Within r2SCAN+rVV10 and r2SCAN, monoclinic Mg3TeSe2 [Cc] is found to have a largest thickness-shear coupling k² of 3.2 %, a highest e31,f under substrate clamping of 0.22 C/m2 and an energy harvesting figure of merit in the optimum orientation of 0.8 GPa. Within r2SCAN meta-GGA, triclinic CuAg3Au2 [P-1] is found to have a ρλ along the worst axis of 11.8 ×10⁻¹⁶ Ω m². orthorhombic Pd2Pt8Al [Immm] was studied in r2SCAN meta-GGA, where its real permittivity ε′ at 633 nm equals -19 and its imaginary permittivity ε″ at 633 nm equals 25. cubic MgTaFe4 [F-43m] was studied in r2SCAN meta-GGA, where its imaginary part of the interband dielectric function at 3 eV equals 18 and its imaginary part of the interband dielectric function at 5 eV equals 8.8. Within r2SCAN+rVV10, ScNi2(100) on a VP(10-10) substrate is found to have a work of separation of 3.52 J/m2, a shortest nearest-neighbour distance across the interface of 2.13 Å and a CPD of -1.00 eV. Within HSE06 hybrid DFT, rhombohedral VPbO2 [R-3m] (-2% axial strain in the [11-20] direction) is found to have a theoretical band gap Eg of 0.00 eV. Within r2SCAN+rVV10 shifted to the HSE06 gap, hexagonal BaAsN [P-6m2] is found to have a theoretical onset energy in excess of the band gap Eg of 0.40 eV, an E_onset (direct absorption, α = 10/μm) of 1.07 eV, a 589 nm absorption coefficient due to k-conserving transitions of 45 per μm and a photovoltaic efficiency limit of a 0.5 μm film from direct optical transitions of 7.8 %. orthorhombic SrTeSe2 [Pmn2_1] was studied in r2SCAN+rVV10, where its mean atomic volume equals 31.4 Å^3/atom. La vacancy in LaNbO4 [I41/a] was studied in r2SCAN with HSE06 band edges (remark: further charges may be stable), where its number of unpaired electrons in the +2 charge state equals 1, its number of unpaired electrons in the +1 charge state equals 2, its number of unpaired electrons in the -2 charge state equals 1 and its number of unpaired electrons in the -3 charge state equals 0.00. Within r2SCAN meta-GGA, LaMg14Al [P-6m2] is found to have an imaginary part of the interband dielectric function at 0.5 eV of 167, an imaginary part of the interband dielectric function at 0.75 eV of 111, an imaginary part of the interband dielectric function at 1 eV of 78, an imaginary part of the interband dielectric function at 1.25 eV of 48, an imaginary part of the interband dielectric function at 1.5 eV of 34 and an imaginary part of the interband dielectric function at 2 eV of 18. F-43m ZnSe(110) on P-4m2 Ga2AsP(100) [zincblende (110)], fit 3 was studied in r2SCAN+rVV10 (remark: this method missed its lab check), where its valence band offset (ZnSe relative to Ga2AsP) equals -0.73 eV and its conduction band offset (ZnSe relative to Ga2AsP) equals -0.34 eV. Within r2SCAN shifted to the HSE06 gap, orthorhombic LaBSe3 [Pna2_1] is found to have a refractive index for 589 nm light polarised parallel to the a-axis of 2.72, a refractive index nb at 589 nm of 2.86 and an index of refraction along c at a wavelength of 589 nm of 2.84. Within r2SCAN+rVV10, orthorhombic Na3Br2Cl [Immm] is found to have a m*_DOS (electrons) of 0.35 m_0, an effective density of states at the conduction band edge at room temperature of 5.2e+18 cm⁻³, a gap to the next-higher conduction band of 2.78 eV, a mh of 1.9 m_0, a mdh* of 4.2 m_0 and an effective density of states in the valence band at room temperature of 2.1e+20 cm⁻³. Within r2SCAN meta-GGA, Sm(SO4)(OH) [P21/c] is found to have a C44 of 39.3 GPa, a C55 of 68.4 GPa, a C66 of 40.0 GPa, a C15 of -0.1 GPa, a C25 of 11.1 GPa and a C35 of -6.6 GPa. C16H12ClN3S [P-1] was studied in HSE06 hybrid DFT, where its theoretical smallest valence-to-conduction band separation at the same k-point equals 2.88 eV and its theoretical band-gap energy (incl. SOC) equals 2.88 eV. Within r2SCAN+rVV10, rhombohedral Ba3P [R-3m] is found to have a dNN(Ba–P) of 3.17 Å and a minimum Ba–Ba interatomic distance of 4.33 Å.